crystal	functional	remark	result
a-Al₀.₇₃Ta₀.₂₇O₁.₇₇	r2SCAN+rVV10	a learned potential made the glass	mean Born effective charge of aluminum 2.96 e; mean Born effective charge of oxygen -2.01 e; mean Born effective charge of tantalum 5.16 e
amorphous Nb36W36Ta28 oxide	r2SCAN+rVV10	a learned potential made the glass; the cells have voids	mean Born effective charge of niobium 5.92 e; mean Born effective charge of oxygen -2.24 e; mean Born effective charge of tantalum 6.50 e; mean Born effective charge of tungsten 5.76 e
a-Ge₀.₁₇Te₀.₂₈Se₀.₅₅	r2SCAN+rVV10	a learned potential made the glass	mean Born effective charge of germanium 2.55 e; mean Born effective charge of selenium -1.13 e; mean Born effective charge of tellurium 0.65 e
a-Al₀.₇₅Hf₀.₁₅Sr₀.₁O₁.₅₂₅	r2SCAN+rVV10	a learned potential made the glass	mean Born effective charge of aluminum 2.74 e; mean Born effective charge of hafnium 4.40 e; mean Born effective charge of oxygen -1.95 e; mean Born effective charge of strontium 2.50 e